First-principles data

Formula; Space group; Functional; Remark; Magnetic moment per formula unit [μB]
cesium tetrachloromercurate (Cs2HgCl4); Pnma, #62; r²SCAN+rVV10; -; 0.00
MnPtFe6; P4/mmm, #123; GGA-PBEsol; "doubtful; another spin order may be lower"; 7.3